Within DFT (PBEsol), Cu3Co (Imm2) (remark: another spin order may be lower) is found to have a magnetic moment per formula unit of 1.22 μB.
Within HSE06 hybrid DFT, tetragonal intermetallic CrPt5 (P4/mmm) (remark: doubtful: the cells may differ in a second way, such as a distortion that only some of them made, so their differences needn't come from the stated change; another spin order may be lower) is found to have a magnetic moment per formula unit of 1.89 μB.
TbCuS2 (P21/c) was studied in r2SCAN meta-GGA (remark: 4f moments left out), where its magnetic moment per formula unit equals 0.00 μB.
Within r2SCAN meta-GGA, trigonal Cd4 Ge2 Mg2 Se5 Te3 (P3m1) is found to have a magnetic moment per formula unit of 0.00 μB.